Simulation summary

| Formula | Space group | Theory | Remark | Result |
|---|---|---|---|---|
| La2PtIn5Ga5 | I-4m2 | PET-OMat-S (machine-learned potential) | - | unit cell volume (26 atoms) 636.5 Å³; volume per atom 24.48 Å³ |
| C5 Ti5 V1 | C2/m, monoclinic | r²SCAN | - | unit cell volume 236.3 Å³; number of formula units Z 2; volume per atom 10.74 Å³ |
| Ba5Pd2 | C2/c | r²SCAN | - | unit cell volume (Z = 4) 1203 Å³ |
| Ca1 Co1 Fe1 P1 Si1 | Imm2, orthorhombic | optB88-vdW | - | unit cell volume (Z = 2) 147.3 Å³ |
| C5 Si1 Sn2 | P3m1, trigonal | PET-MAD-S 1.6 (machine-learned potential) | - | unit cell volume 98.04 Å³; number of formula units Z 1 |
| Hg | P6/mmm, hexagonal | SevenNet-l3i5 (machine-learned potential) | doubtful: it relaxed to a cell whose proportions differ from the given one's by over 8% | unit cell volume 90.63 Å³; number of atoms in the cell 3 |
| Ga1 O4 Ta1 | F-43m, cubic | MACE-MPA-0 (machine-learned potential) | - | unit cell volume 617.0 Å³; number of formula units Z 4 |
| Ba2 La1 O6 Ru1 | P-1, triclinic | r²SCAN | not the ground state | unit cell volume (Z = 1) 156.9 Å³ |
| Br3 Cs1 Pb1 | R-3c, rhombohedral | r²SCAN | - | unit cell volume (hexagonal axes) 1229 Å³; number of formula units Z 6 |
| Al1 Pd2 | P63/mmc, hexagonal | MACE-MPA-0 (machine-learned potential) | - | unit cell volume (6 atoms) 89.42 Å³ |
| Cr1 Li2 Mo1 S4 | P2/c, monoclinic | r²SCAN | - | unit cell volume 255.8 Å³; number of formula units Z 2 |
| Dion–Jacobson layered perovskite CsBa2Ta3O10 | - | r2SCAN+rVV10 | - | unit cell volume 245.9 Å³; number of formula units Z 1; volume per atom 15.37 Å³ |
| Au2 Y1 | I4/mmm, tetragonal | r²SCAN | - | unit cell volume (6 atoms) 125.2 Å³ |
| Cs2 F6 Ge1 | Fm-3m, cubic | r²SCAN | - | unit cell volume (36 atoms) 718.9 Å³ |
| Ca1 Co1 N2 Sr1 | C2/m, monoclinic | r²SCAN | - | unit cell volume 342.0 Å³; number of atoms in the cell 20; volume per atom 17.10 Å³ |
| LaZr2N3 | P63/mmc | r²SCAN | - | unit cell volume (12 atoms) 164.5 Å³ |